Calculations on TiWNb2Si4 [Pmm2] with GGA-PBEsol yield a unit cell volume (Z = 1) of 120.8 Å³. With PET-OMat-S (machine-learned potential), we obtain for In2Sc3N5 [R-3m] a unit cell volume (hexagonal axes) of 363.6 Å³ and a number of formula units Z of 3. Calculations on VBrOF6 [P-1] with r²SCAN+D4 yield a unit cell volume (18 atoms) of 280.8 Å³. With PET-OMat-S (machine-learned potential), we obtain for MgAs2 [Pna21] a unit cell volume of 331.9 Å³ and a number of atoms in the cell of 12. Calculations on GaHgZnV [Pmmm] with PET-OMat-S (machine-learned potential) yield a unit cell volume of 65.00 Å³ and a number of formula units Z of 1. With r²SCANh, we obtain for LiSc2NbO6 [R3] a unit cell volume (hexagonal axes, Z = 3) of 338.7 Å³. Calculations on InB3N4 [P-43m] with GFN1-xTB (tight binding) yield a unit cell volume of 65.61 Å³ and a number of atoms in the cell of 8. Calculations on CdCu2SiTe4 [I-42m] with B3LYP yield a unit cell volume of 477.9 Å³, a number of formula units Z of 2 and a volume per atom of 29.87 Å³. With r²SCAN, we obtain for Hf3Sn [P63/mmc] a unit cell volume (Z = 2) of 171.7 Å³ and a volume per atom of 21.46 Å³. Calculations on RhTi3 [Cmcm] with GGA-PBEsol yield a unit cell volume (16 atoms) of 242.8 Å³. Calculations on BiCuOTe [P4/nmm] with CHGNet 0.3.0 (machine-learned potential) yield a unit cell volume of 159.2 Å³, a number of atoms in the cell of 8 and a volume per atom of 19.91 Å³. With GGA-PBE, we obtain for Ba3B6SnGeO16 [P1] a unit cell volume (Z = 1) of 347.0 Å³.